Computed values

Ti2Se (#194) by r2SCAN => W_adh with Mg(0001) (DFT, r²SCAN) 0.91 J/m^2